Computed values

Calculations on Ca2NiPtP2 (Pmc21) with DFT (r2SCAN) yield a unit cell volume of 224.2 Å³, a number of atoms in the cell of 12 and a volume per atom of 18.68 Å³.
With hybrid DFT (HSE06), we obtain for SrGeN2 (P21/c) a unit cell volume (Z = 4) of 243.0 Å³ and a volume per atom of 15.19 Å³.
With PET-OMat-S (machine-learned potential), we obtain for CrB-type VB (Cmcm) a unit cell volume (Z = 4) of 72.91 Å³.
Calculations on ZrCu4Zn (F-43m) with DFT (r2SCAN) yield a unit cell volume (24 atoms) of 325.4 Å³.
Calculations on ScSi2NbO8 (I-4m2) with MACE-MPA-0 (machine-learned potential) yield a unit cell volume (Z = 2) of 260.1 Å³.
Calculations on KLaRu2O6 (P4/mmm) with SevenNet-0 (machine-learned potential) yield a unit cell volume of 125.8 Å³ and a number of formula units Z of 1.
With DFT-PBEsol, we obtain for Ga6P3As2Sb (P1) (remark: doubtful: it relaxed to a cell whose proportions differ from the given one's by over 8%) a unit cell volume of 266.4 Å³ and a number of atoms in the cell of 12.
With DFT (r2SCAN), we obtain for CuIn2WO4 (P4/nmm) a unit cell volume (16 atoms) of 293.0 Å³ and a volume per atom of 18.31 Å³.
Calculations on Ba3Nb5O14N (Pc) with r²SCANh yield a unit cell volume of 648.1 Å³ and a number of atoms in the cell of 46.
Calculations on Ba2Ag2Pd2Sb3 (I-4m2) with DFT (r2SCAN) yield a unit cell volume (18 atoms) of 493.4 Å³ and a volume per atom of 27.41 Å³.
With DFT-PBEsol, we obtain for YInS3 (Pnma) a unit cell volume (Z = 4) of 428.2 Å³.
Calculations on AgCr2As2S4 (P-3m1) with DFT (r2SCAN) yield a unit cell volume of 167.8 Å³ and a number of atoms in the cell of 9.
With hybrid DFT (HSE06), we obtain for Cu2InAlSe3S (P1) a unit cell volume of 180.0 Å³ and a number of formula units Z of 1.
Calculations on C20H28I2O4 (P21/c) with r²SCAN+D3(BJ) yield a unit cell volume of 1095 Å³ and a number of formula units Z of 2.
With MACE-MPA-0+D3(BJ) (machine-learned potential), we obtain for Ca2ZnO3 (Pnma) a unit cell volume of 304.1 Å³, a number of formula units Z of 4 and a volume per atom of 12.67 Å³.
Calculations on Mo2Co3Pt3 (Pmmm) with DFT-PBEsol yield a unit cell volume (8 atoms) of 105.5 Å³.